{"formula": "CaTl2P2", "sg": "P6_3/mmc, no. 194", "xc": "r2SCAN meta-GGA", "cell volume V (10 atoms) [Å³]": 262.0, "volume per atom [Å³]": 26.20}
{"formula": "Cs2PbSnBr2Cl4", "sg": "I4/mmm", "xc": "DFT (PBEsol)", "cell volume V (Z = 2) [Å³]": 718.9}
{"formula": "Bi4Te3S3", "sg": "Pmn2_1, no. 31", "xc": "PET-OMAD-S+D3(BJ) (machine-learned potential)", "cell volume V [Å³]": 555.1, "number of atoms in the cell": 20}
{"formula": "α-GeTe", "sg": "R3m", "xc": "SCAN", "cell volume V (hexagonal axes, Z = 3) [Å³]": 159.9, "volume per atom [Å³]": 26.65}
{"formula": "WNb5", "sg": "P2/m, no. 10", "xc": "DFT (PBEsol)", "cell volume V [Å³]": 102.5, "number of atoms in the cell": 6}
{"formula": "SiS2", "sg": "P4_2/nmc, no. 137", "xc": "r2SCAN+D3(BJ)", "cell volume V [Å³]": 124.7, "number of atoms in the cell": 6}
{"formula": "WMo2", "sg": "P-3m1, no. 164", "xc": "DFT (PBEsol)", "cell volume V (Z = 1) [Å³]": 46.46}
{"formula": "In2Te3", "sg": "Imm2, no. 44", "xc": "MACE-MPA-0 (a learned potential that was trained on PBE), at its own relaxed structure and not DFT's", "cell volume V (Z = 2) [Å³]": 371.8}